r2SCAN+D3(BJ) gives Ca$_{5}$B$_{3}$O$_{9}$F (Cm, monoclinic) (under uniaxial strain of +1.5% in the [010] direction, other dimensions fixed) an average ε$_{∞}$ of 2.774 and a long-wavelength index of refraction (isotropic average) of 1.666.
DD-RSH-CAM gives $\mathrm{La_{Ba}}$ in Ba$_{3}$MgSb$_{2}$O$_{9}$ (P6$_{3}$/mmc, hexagonal) (Wyckoff 2b, (x, y, z) = (0, 0, 0.25)) a (-/+) thermodynamic transition level above the valence band edge of 5.47 eV and a (-/+) thermodynamic transition level below the conduction band edge of 0.98 eV.
PBEsol predicts that HfSeH2 (Pmn21) (+2% uniaxial strain along [100], other dimensions held) has a softest optical mode frequency at q = 0 (negative if unstable) of 89.33 1/cm.
r2SCAN with HSE06 band edges gives $\mathrm{Li_{Zn}}$ in BaLa$_{2}$ZnS$_{5}$ (I4/mcm, tetragonal) a no. of unpaired e⁻ (charge +1) of 0.00, a no. of unpaired e⁻ (charge 0) of 1 and a no. of unpaired e⁻ (charge -1) of 0.00.
MACE-MPA-0 (machine-learned potential) predicts that HfSn$_{2}$GeO$_{8}$ (Cmm2, orthorhombic) has a Voigt–Reuss–Hill shear modulus of 96.85 GPa, a Young's modulus (Voigt–Reuss–Hill average) of 247.7 GPa, a Poisson's ratio ν$_{H}$ in the Hill approximation of 0.279, a polycrystalline longitudinal sound velocity of 6.615 km/s, a S-wave velocity of the polycrystalline material of 3.663 km/s and a Debye temperature derived from elastic moduli of 533.4 K.
r2SCAN gives MoNi$_{2}$Pt$_{2}$ (C2/m, monoclinic) a molybdenum 4d occupation number per atom of 5.2, a band center ε_4d − E$_{F}$ of occupied Mo states of -3.27 eV, a nickel 3d occupation number per atom of 8.8, a band center ε_3d − E$_{F}$ of occupied Ni states of -1.72 eV, a platinum 5d occupation number per atom of 8.9 and a band center ε_5d − E$_{F}$ of occupied Pt states of -4.07 eV.
DD-RSH-CAM predicts that Nb on Ti's site in Zr5Ti7O24 (Pc) (site 2a at 0.35 0.08 0.75) (remark: further charges may be stable) has a (0/+) thermodynamic transition level above the valence band edge of 4.16 eV.
r2SCAN+rVV10 predicts that a film of MoSe$_{2}$(0001) on RuSb$_{2}$(010) has a work of separation of 0.36 J m⁻², a shortest interfacial contact distance of 3.40 Å and an interface dipole of 0.08 eV.